Computed values

| Compound | Space group | System | Theory | Remark | Calculated band gap E_g [eV] |
|---|---|---|---|---|---|
| In2Al2N3As | Cmm2, No. 35 | at 4.5 GPa | HSE12 | - | 0.18 |
| Y3FeSn | Pm-3m, No. 221 | - | PBEsol+SOC | - | 0.00 |
| MgHf3N | Pm-3m, No. 221 | - | HISS+SOC | - | 0.00 |
| Zr3STe5 | P3m1, No. 156 | - | HISS | - | 0.00 |
| Li3NiAl2O6 | P-1, No. 2 | - | HSE06 | - | 2.52 |
| HfZrCo4 | F-43m, No. 216 | - | GGA-PBEsol | - | 0.00 |
| YbPdSn | Pnma | - | HSE06 | - | 0.00 |
| Ac2O3 | P-3m1 | - | rMGGAC | - | 4.41 |
| Ca2Mg3CdNiS7 | R-3m, No. 166 | - | HSE06 | - | 2.74 |
| Cu3CrTe3S | R3m | - | HSE06 | - | 0.00 |
| DyZn | Cmcm, No. 63 | no spin | r²SCAN | 4f levels left out | 0.00 |
| Cu5AuGa2Al4O12 | P2/m, No. 10 | - | HSE06 | - | 2.87 |